Computed values

MS-PBEl run on ZnZr5 (#123) finished: unit cell volume (Z = 1) = 130.5 Å³
r²SCAN+rVV10 run on INNb (#59) finished: unit cell volume (Z = 2) = 132.1 Å³
r²SCAN+rVV10 run on HfZrS4 (Imma) finished: unit cell volume = 552.2 Å³, number of formula units Z = 4
PBEsol+D3(BJ) run on CdH2 (#136) finished: unit cell volume = 65.57 Å³, number of atoms in the cell = 6